DFT results

## Cu6AuPd [Fm-3m, No. 225]
PET-OMAD-S (machine-learned potential) results
α_V/3 (300 K): 15.39 ppm/°C
average Grüneisen parameter at 300 K: 2.405
C_p at 300 K: 196.08 J/(mol K)
entropy at 298.15 K: 276.00 J/(mol K)

## ThSe [Pm-3m]
r2SCAN, harmonic results
first phonon band gap edge ratio from r2SCAN (upper/lower, 1 when there is no gap): 1
r2SCAN-calculated energy of zero-point motion: 21.6 meV atom⁻¹
vibrational entropy S_vib at 298 K (r2SCAN): 81.4 J/(mol K)

## InPd2Ho Heusler compound
r2SCAN, quasi-harmonic to first order, at constant pressure, with the electrons' part, if any results
heat capacity at constant pressure at 300 K (r2SCAN): 102.8 J/(mol K)

## ScPt2Al [P63/mmc]
PET-MAD, by thermodynamic integration results
melting point predicted by a universal machine-learning interatomic potential: 1267 K
ΔH_fus (uMLIP): 60.0 kJ/mol
volume change on melting (universal potential): 0.9 %

## pyrite-type palladium diarsenide (PdAs2)
PET-OMAD-S (machine-learned potential) results
lowest zone-center optical phonon frequency (negative if imaginary): 92.47 cm⁻¹
α_V/3 (300 K): 9.714 ppm/°C
average Grüneisen parameter at 300 K: 1.609
C_p at 300 K: 70.89 J/(mol K)
entropy at 298.15 K: 92.73 J/(mol K)

## La4Si3 [I-43d]
PBEsol, quasi-harmonic to first order, at constant pressure, with the electrons' part, if any results
isobaric heat capacity C_p at 300 K (PBEsol): 170.8 J/(mol K)

## CuK2P [Cmcm, No. 63]
DFT (PBEsol) results
lowest zone-center optical phonon frequency (negative if imaginary): 75.66 cm⁻¹
α_V/3 (300 K): 29.10 ppm/°C
average Grüneisen parameter at 300 K: 1.403
C_p at 300 K: 98.40 J/(mol K)
entropy at 298.15 K: 155.00 J/(mol K)

## AlCuRu [F-43m, No. 216]
PET-OMAD-S (machine-learned potential) results
lowest zone-center optical phonon frequency (negative if imaginary): 223.5 cm⁻¹
α_V/3 (300 K): 11.12 ppm/°C
average Grüneisen parameter at 300 K: 2.077
C_p at 300 K: 69.99 J/(mol K)
entropy at 298.15 K: 98.19 J/(mol K)

## B2 RuTi [Pm-3m, No. 221]
PET-OMAD-S (machine-learned potential) results
α_V/3 (300 K): 7.763 ppm/°C
average Grüneisen parameter at 300 K: 1.789
C_p at 300 K: 46.14 J/(mol K)
entropy at 298.15 K: 53.44 J/(mol K)

## Li2Tm2Ag4Zn [C2/m]
a learned potential, quasi-harmonic to first order, at constant pressure, on a structure that the potential relaxed and DFT didn't results
molar heat capacity C_p at 300 K using a machine-learning force field: 218.7 J/(mol K)

## ScCoCa3O6 [R-3c, No. 167]
r2SCAN, harmonic results
vibrational entropy S_vib at 298 K (r2SCAN): 191 J/(mol K)
lowest r2SCAN vibrational frequency among modes that double the unit cell (negative for an imaginary mode): 102 cm⁻¹
highest q = 0 phonon frequency from the analytic part of the r2SCAN dynamical matrix: 643 cm⁻¹
first moment of the normalized r2SCAN phonon density of states: 352 cm⁻¹
r2SCAN-calculated energy of zero-point motion: 65.5 meV atom⁻¹
r2SCAN imaginary soft-mode frequency (most negative value, 0 if none): 0 cm⁻¹

## NbTaC2 [I41/amd, No. 141]
PBEsol, harmonic, at constant volume results
PBEsol harmonic phonon heat capacity C_V at 298 K: 72.8 J/(mol K)

## SrAg2SnSe4 [I222], element: Sr
a learned potential, harmonic, at constant volume, on a structure that the potential relaxed and DFT didn't results
harmonic vibrational heat capacity at T = 298 K using a machine-learning force field (MLFF): 192.8 J/(mol K)

## Li2ScTl [Fm-3m]
PBEsol, harmonic results
upper bound over lower bound of the lowest phononic bandgap from DFT-PBEsol (taken as 1 without a gap): 1.22
zero-point vibrational energy calculated with PBEsol: 44.4 meV atom⁻¹
phonon entropy at 298 K calculated with the PBEsol functional: 118.4 J/(mol K)

## orthorhombic antiperovskite Ca3SiO [Pnma, No. 62]
self-consistent phonons (a learned potential corrected by r2SCAN, on DFT's structure as the potential relaxed it when warm) results
minimum T with no imaginary phonon modes (SCPH + r²SCAN-corrected MLIP): 0.0 K
lowest cell-doubling ω_static (SCPH, 300 K, r2SCAN-corrected MLP): 20 cm⁻¹
static SCPH frequency of the lowest zone-center optical mode at 300 K using an r2SCAN-corrected MLIP: 13 cm⁻¹
lowest static phonon frequency in the supercell at 300 K (SCPH, r2SCAN-corrected potential): 13 cm⁻¹
S_vib (300 K, SCPH, r2SCAN-corrected MLIP): 138.0 J/(mol K)
SCPH phonon free energy at 300 K using a machine-learned potential corrected to r2SCAN: -0.2 meV atom⁻¹

## double perovskite MoCoBa2O6
harmonic phonons (r2SCAN+U, with PBE+U's Born charges) results
ratio of upper to lower edge of the lowest phonon band gap (r2SCAN+U, 1 if no gap): 1.08
E_ZPE (r²SCAN+U): 56.5 meV atom⁻¹
S_vib (298 K, r2SCAN+U): 231 J/(mol K)
harmonic lattice specific heat at T = 298 K at the r²SCAN+U level: 203 J/(mol K)